Computed values

L12 Pd3Sn [Pm-3m]
functional: r2SCAN+SOC
remark: The undoped crystal's own electrons and holes change the coefficient by 10 μV/K or more up to 10²¹ per cm³ at 300 K, up to 10²¹ at 600 K and up to 10²¹ at 900 K, and the second set's often at heavier doping and lower temperature too. Those values hang on the overlap, and on giving electrons and holes the same relaxation time
thermoelectric power of the undoped crystal at 300 K with density-of-states scattering: -32 μV/K
thermoelectric power of the undoped crystal at 600 K with density-of-states scattering: -45 μV/K
thermoelectric power of the undoped crystal at 900 K with density-of-states scattering: -48 μV/K

tetragonal CaLa2Ta2N6 [I4/mmm, no. 139]
functional: r2SCAN+SOC
remark: The undoped crystal's own electrons and holes change the coefficient by 10 μV/K or more up to 10¹⁸ per cm³ at 300 K, up to 10¹⁹ at 600 K and up to 10²⁰ at 900 K, and the second set's often at heavier doping and lower temperature too. Those values, of which some even have their sign reversed, hang on the gap, and on giving electrons and holes the same relaxation time. r2SCAN usually makes a gap too narrow. HSE06 gives these bands a gap of 0.78 eV
thermoelectric power of the undoped crystal at 300 K with density-of-states scattering: -480 μV/K
thermoelectric power of the undoped crystal at 600 K with density-of-states scattering: -256 μV/K
thermoelectric power of the undoped crystal at 900 K with density-of-states scattering: -173 μV/K